{"formula": "LaRuZn4", "sg": "F-43m, cubic", "xc": "PBEsol", "volume of the conventional unit cell (24 atoms) [Å³]": 390.6}
{"formula": "Lu2AgTl", "sg": "Fm-3m, cubic", "xc": "PET-MAD-S 1.6 (machine-learned potential)", "volume of the conventional unit cell [Å³]": 376.6, "number of formula units Z": 4, "volume per atom [Å³]": 23.54}
{"formula": "α-ThSi2", "xc": "r2SCAN", "volume of the conventional unit cell [Å³]": 246.4, "number of atoms in the cell": 12}
{"formula": "Bi2Sb2S3Se3", "sg": "Pmc21", "xc": "r2SCAN+D3(BJ)", "volume of the conventional unit cell [Å³]": 527.8, "number of atoms in the cell": 20}
{"formula": "VFeCoAl", "sg": "F-43m, cubic", "xc": "LDA", "volume of the conventional unit cell (Z = 4) [Å³]": 176.5}
{"formula": "RuCo3GeSi3", "sg": "R3", "xc": "PET-OMat-S (machine-learned potential)", "volume of the conventional unit cell (hexagonal axes, Z = 3) [Å³]": 285.3}
{"formula": "In3NP2", "sg": "Pm, monoclinic", "xc": "PBEsol", "volume of the conventional unit cell [Å³]": 259.2, "number of atoms in the cell": 12, "volume per atom [Å³]": 21.60}
{"formula": "Ta5Mn3", "sg": "P-4m2, tetragonal", "xc": "r2SCAN", "volume of the conventional unit cell [Å³]": 131.3, "number of atoms in the cell": 8}
{"formula": "Cs2RbInBr6", "sg": "Fm-3m, cubic", "xc": "r2SCAN+rVV10", "volume of the conventional unit cell (Z = 4) [Å³]": 1579}
{"formula": "PtRh3", "sg": "Pm-3m, cubic", "xc": "r2SCAN+SOC", "volume of the conventional unit cell [Å³]": 56.62, "number of atoms in the cell": 4, "volume per atom [Å³]": 14.16}
{"formula": "BaRh2", "sg": "Fd-3m, cubic", "xc": "PBEsol", "volume of the conventional unit cell [Å³]": 467.5, "number of atoms in the cell": 24, "volume per atom [Å³]": 19.48}
{"formula": "Sn3As4", "sg": "I-43d, cubic", "xc": "PBEsol", "volume of the conventional unit cell [Å³]": 739.0, "number of formula units Z": 4}
{"formula": "HgS", "sg": "Pmn21, orthorhombic", "xc": "r2SCAN", "volume of the conventional unit cell (12 atoms) [Å³]": 295.3, "volume per atom [Å³]": 24.61}
{"formula": "ScCsSe2O8", "sg": "P-3m1", "xc": "r2SCAN", "volume of the conventional unit cell (Z = 1) [Å³]": 226.2, "volume per atom [Å³]": 18.85}
{"formula": "NiZnAl2", "sg": "P4/mmm", "xc": "r2SCAN", "volume of the conventional unit cell [Å³]": 54.04, "number of atoms in the cell": 4}
{"formula": "Ta3Ru5", "sg": "Cmmm, orthorhombic", "xc": "r2SCAN", "volume of the conventional unit cell (Z = 2) [Å³]": 242.9}
{"formula": "YRhP", "sg": "I41md, tetragonal", "xc": "vdW-DF3-opt2", "volume of the conventional unit cell [Å³]": 220.1, "number of formula units Z": 4}
{"formula": "Ac3O4", "sg": "P-3m1, trigonal", "xc": "r2SCAN", "volume of the conventional unit cell [Å³]": 709.4, "number of atoms in the cell": 35}
{"formula": "La2NiRuO6", "sg": "P21/c, monoclinic", "xc": "r2SCAN", "volume of the conventional unit cell [Å³]": 245.2, "number of formula units Z": 2, "volume per atom [Å³]": 12.26}
{"formula": "PrAlO3", "sg": "R-3c, rhombohedral", "xc": "r2SCAN", "volume of the conventional unit cell (hexagonal axes, Z = 6) [Å³]": 321.6}
{"formula": "HfZr4S3Se7", "sg": "P3m1", "xc": "optB88-vdW", "volume of the conventional unit cell (15 atoms) [Å³]": 375.3}
{"formula": "BaTiF6", "sg": "R-3m, rhombohedral", "xc": "LDA", "volume of the conventional unit cell (hexagonal axes, Z = 3) [Å³]": 319.4, "volume per atom [Å³]": 13.31}
{"formula": "tetragonal SiS2", "sg": "I-42d, tetragonal", "xc": "PBEsol", "volume of the conventional unit cell [Å³]": 259.9, "number of formula units Z": 4}
{"formula": "ε-Au3In", "xc": "PBEsol", "volume of the conventional unit cell (8 atoms) [Å³]": 143.1}
{"formula": "YInGa2O6", "sg": "P-3m1", "xc": "vdW-DF", "volume of the conventional unit cell (Z = 1) [Å³]": 129.2, "volume per atom [Å³]": 12.92}
{"formula": "NaCuMn3Se4", "sg": "Cmme, orthorhombic", "xc": "r2SCAN", "volume of the conventional unit cell [Å³]": 890.3, "number of formula units Z": 4, "volume per atom [Å³]": 24.73}
{"formula": "La10OSe14", "sg": "I41/acd, tetragonal", "xc": "r2SCAN+rVV10", "volume of the conventional unit cell [Å³]": 5340, "number of formula units Z": 8}
{"formula": "ZrSi2O6", "sg": "C2, monoclinic", "xc": "PET-OMAD-S (machine-learned potential)", "volume of the conventional unit cell (18 atoms) [Å³]": 281.8}
{"formula": "TaW2Ti", "sg": "Imm2, orthorhombic", "xc": "optPBE-vdW", "volume of the conventional unit cell [Å³]": 134.2, "number of formula units Z": 2}
{"formula": "AuGeAs", "sg": "Cc, monoclinic", "xc": "optB86b-vdW", "volume of the conventional unit cell (12 atoms) [Å³]": 260.8}
{"formula": "Ca4Ta2O9", "sg": "P63/m, hexagonal", "xc": "r2SCAN", "volume of the conventional unit cell [Å³]": 416.1, "number of formula units Z": 2}
{"formula": "HfSn2O6", "sg": "P21/c", "xc": "r2SCAN+rVV10", "volume of the conventional unit cell [Å³]": 428.4, "number of atoms in the cell": 36}